DFT results

Sn3PtPd12 [P4/mmm] by r²SCAN => imaginary part of the interband dielectric function at 3 eV 12, imaginary part of the interband dielectric function at 5 eV 6.0
AuBe5-type Ni5Zr by r²SCAN => imaginary part of the interband dielectric function at 3 eV 14, imaginary part of the interband dielectric function at 5 eV 9.0